First-principles data

TaO2Br (space group Cmcm); HSE06; calculated direct gap E_g^dir 2.90 eV
OsB (space group P-6m2); PBEsol with the coupling to phonons; linear specific heat coefficient 1.72 mJ/(mol K²)
ZnMgHg2S4 (space group P3m1), P3m1 ordered phase, 10% dissimilar pairs; PBE0@PBE; calculated E_g 1.7 eV
MnC2N2 (space group P4_2nm); r2SCAN; net magnetic moment μ 0.0 μB/atom
TiLi2K2S4 (space group I-42m); r2SCAN+rVV10; E_f -1.5 eV/atom
Ga3As2Sb (space group I-4m2); PET-OMAD-S (machine-learned potential) (remark: without LO-TO splitting); highest optical phonon frequency at Γ 245 cm-1
MnH2 (space group Fm-3m); r2SCAN; E_f 0.0 eV/atom
NiSrSi3 (space group I4mm), (101) surface plane, spin polarisation off; r2SCAN; surface energy γ 1.1 J/m²